Task: estimate the r2SCAN result for the (121) surface of In$_4$Pd$_4$Sr$_3$ (Immm, no. 71) (remark: on (121), S next to Sr, H to Pd).
Answer: adsorption energy ΔE$_{ads}$ of H$_2$S dissociated into neighboring fragments, calculated with r2SCAN -1.47 eV